| crystal | space group | theory | remark | result |
|---|---|---|---|---|
| Cu₂BeI₄ | #121 | r2SCAN+rVV10 | - | volume of the conventional unit cell 402.5 Å³; number of formula units Z 2; volume per atom 28.75 Å³ |
| Rb₂Ge₂O₅ | #155 | r2SCAN | - | volume of the conventional unit cell (hexagonal axes) 526.0 Å³; number of formula units Z 3; volume per atom 19.48 Å³ |
| Ni4Au | C2/m | EAM (force field) | - | unit cell volume 123.9 Å³; number of formula units Z 2 |
| Ga₄Hf₄N₄S₃ | #164 | r2SCAN+rVV10 | - | unit cell volume (15 atoms) 243.8 Å³ |
| MgLaNi₂Bi₂ | #164 | PET-OMat-S (machine-learned potential) | - | cell volume 130.9 Å³; number of atoms in the cell 6 |
| NbW₅B₃ | #46 | r2SCAN+rVV10 | - | cell volume (Z = 4) 447.1 Å³ |
| CoHf₂Se₆ | #12 | r2SCAN+rVV10 | - | unit cell volume 394.9 Å³; number of formula units Z 2; volume per atom 21.94 Å³ |
| V₃Pd₂Pt | #123 | mBEEF | doubtful: the pseudopotential, basis or grid may have caused an error | unit cell volume 81.68 Å³; number of atoms in the cell 6; volume per atom 13.61 Å³ |
| B2 CoGa | Pm-3m | PET-OMat-S (machine-learned potential) | - | unit cell volume (Z = 1) 23.96 Å³ |
| Sc₂MoB₆ | #166 | PBE | - | cell volume (hexagonal axes) 251.9 Å³; number of atoms in the cell 27 |
| K₂PdF₄ | #123 | r2SCAN | - | unit cell volume 127.1 Å³; number of atoms in the cell 7 |
| NaRh₂H₂ | #139 | r2SCAN | - | unit-cell volume 105.7 Å³; number of atoms in the cell 10; volume per atom 10.57 Å³ |
| rhombohedral LaFeO₃ | - | r2SCAN | - | volume of the unit cell (hexagonal axes, Z = 6) 366.5 Å³; volume per atom 12.22 Å³ |
| ordered Sn₀.₈₇₅Ge₀.₁₂₅ | #121 | SCAN+rVV10 | - | conventional cell volume (16 atoms) 417.7 Å³; volume per atom 26.11 Å³ |
| SrSiI | #164 | optB86b-vdW | - | volume of the conventional unit cell 190.1 Å³; number of atoms in the cell 6; volume per atom 31.69 Å³ |
| GaAlSb₂ | #160 | LDA | - | unit cell volume (hexagonal axes) 340.3 Å³; number of formula units Z 3 |
| CdHfF₆ | #147 | PBEsol | - | volume of the conventional unit cell 383.4 Å³; number of formula units Z 3 |
| GaInN2 | R-3m | MACE-MPA-0 (machine-learned potential) | - | cell volume V (hexagonal axes) 135.6 Å³; number of formula units Z 3 |
| Rb₂KCu₃Sb₂ | #166 | MACE-MPA-0 (machine-learned potential) | - | conventional cell volume (hexagonal axes, 24 atoms) 747.8 Å³ |
| La4AuAl | P4/mmm | BEEF-vdW | - | cell volume V 183.8 Å³; number of atoms in the cell 6 |
| CsLi2Sb | Fm-3m | r2SCAN | - | cell volume 454.1 Å³; number of formula units Z 4 |
| MgRuRhSi | #216 | PBEsol | - | unit cell volume 208.4 Å³; number of atoms in the cell 16; volume per atom 13.03 Å³ |
| Al2HfVN4 | R3m | SevenNet-l3i5 (machine-learned potential) | - | volume of the conventional unit cell (hexagonal axes, 24 atoms) 229.3 Å³; volume per atom 9.556 Å³ |
| MgAu₄Zn₂Al | #166 | PBEsol | - | unit cell volume (hexagonal axes, 24 atoms) 381.6 Å³ |
| ZnVSiO₅ | #2 | r2SCAN+U | - | unit cell volume (Z = 2) 173.6 Å³ |
| LaZr₈ | #139 | r2SCAN+SOC | - | unit cell volume (18 atoms) 437.9 Å³; volume per atom 24.33 Å³ |
| MgV₂O₂F₆ | #1 | r2SCAN+U | - | unit cell volume 150.0 Å³; number of formula units Z 1 |
| GeTe2 | P41212 | r2SCAN | - | cell volume (Z = 4) 421.1 Å³ |
| CrZrN₂ | #123 | PBEsol | - | unit cell volume (4 atoms) 42.14 Å³ |
| Cs3RbN6I2 | P4 | r2SCAN | - | cell volume (12 atoms) 355.6 Å³ |
| YNi₃Al₄O₁₂ | #204 | r2SCAN | - | volume of the unit cell (40 atoms) 357.2 Å³; volume per atom 8.930 Å³ |
| Mg₄B₄O | #164 | r2SCAN | - | conventional cell volume (9 atoms) 97.92 Å³; volume per atom 10.88 Å³ |